r²SCAN gives TcNbO$_4$ in C2/m a cell volume per atom of 11.3 Å3/atom.

r²SCAN predicts that Ni$_6$Mg$_4$Gd$_5$La$_3$ in Cm has a cell volume per atom of 23.5 Å3/atom.